Simulation summary

Compound, Symmetry, System, Theory, Result
monolayer PtSe2 on TaSe2, -, -, r2SCAN+rVV10, unrelaxed work of separation 0.294 J/m²; spacing 3.32 Å; work function of the contact 5.59 eV; change of vacuum level on adding the sheet -0.193 eV
tetragonal TaCoRu₂, P4/mmm, -, r²SCAN, states at the Fermi level per eV per atom of its element (Ta 5d) 0.36; states at the Fermi level per eV per atom of its element (Co 3d) 0.97; states at the Fermi level per eV per atom of its element (Ru 4d) 0.95
orthorhombic ScMnFe(001), Imma, "terminated by a half layer of Mn, with Sc beneath", r²SCAN, outer atoms move out from slab middle (Mn) 0.01 Å
Lu2PuO6, Immm, -, r2SCAN+U, energy of formation -3.4 eV per atom